DFT results

At the r²SCAN+U level, PuCaLiF₈ (C2) shows a magnetization M of 0.27 μB per atom. At the r²SCAN+U level, MnFrHP₃O₁₀ (C2) shows a magnetization M of 0.00 μB per atom. At the r²SCAN+U level, Fe17InO24 (Imm2) shows a magnetization M of 0.69 μB per atom. According to r2SCAN, MnDySi (P4/nmm) (remark: 4f moments left out) has a magnetization M of 0.00 μB per atom. At the r2SCAN level, Au₂Fe₃ (P4/mmm) shows a magnetization M of 1.85 μB per atom. According to r2SCAN, UNi₂K₂Se₄ (P-1) has a magnetization M of 0.00 μB per atom. According to r²SCAN+U, Mn(SO4)2 (R3) has a magnetization M of 0.27 μB per atom. At the r²SCAN+U level, CoMn₂Fe₃P₆O₂₄ (P1) shows a magnetization M of 0.03 μB per atom.